First-principles data

According to r2SCAN+D4, Li2Y2HgTeSe4 [P3m1] has a net moment of 0.00 μB/formula unit.

At the HSEsol level, Li3Ga5N6 [Cm] shows a net moment of 0.00 μB/formula unit.